Computed values

* LaTaC2 (R-3m): r2SCAN meta-GGA unit cell volume (hexagonal axes, 12 atoms) 175.2 Å³, volume per atom 14.60 Å³
* ZrGeSb (P4/nmm): OFR2 cell volume V 124.6 Å³, number of atoms in the cell 6, volume per atom 20.76 Å³
* YAuGe (P63mc): optB86b-vdW conventional cell volume (Z = 2) 124.2 Å³
* Ti2V2O7 (C2/m): r2SCAN+U unit-cell volume (Z = 2) 266.6 Å³, volume per atom 12.12 Å³
* ThTe2 (P-62m): r2SCAN+rVV10 unit cell volume (9 atoms) 281.5 Å³
* Sn2InTe4 (P2/m): r2SCAN meta-GGA volume of the conventional unit cell (Z = 1) 231.3 Å³
* Rh7Zn (Fm-3m): HSE06 hybrid DFT unit-cell volume (32 atoms) 431.4 Å³, volume per atom 13.48 Å³
* WNb6 (I4/mmm): r2SCAN meta-GGA cell volume V (Z = 2) 246.6 Å³
* PtAl (P4/nmm): PET-OMAD-S (machine-learned potential) cell volume V (Z = 2) 58.55 Å³
* KNaLi2Ti2Cr2Se8 (C2/m): r2SCAN meta-GGA unit-cell volume 671.4 Å³, number of formula units Z 2
* NdAc7O8Te4 (P2_1/m): r2SCAN meta-GGA unit-cell volume (Z = 2) 973.2 Å³
* Pt8Cu2In (C2/m): r2SCAN meta-GGA conventional cell volume (22 atoms) 330.9 Å³
* CoPd3 (P4/nmm): r2SCAN meta-GGA unit cell volume (Z = 2) 112.0 Å³
* KIrTe2 (P-3m1): AM05 cell volume (Z = 1) 112.5 Å³, volume per atom 28.13 Å³
* BaZnGa2Al (I-4m2): r2SCAN meta-GGA cell volume 221.0 Å³, number of formula units Z 2
* CaAg2O4 (I4_1/a): HSE06 hybrid DFT unit cell volume 355.3 Å³, number of atoms in the cell 28, volume per atom 12.69 Å³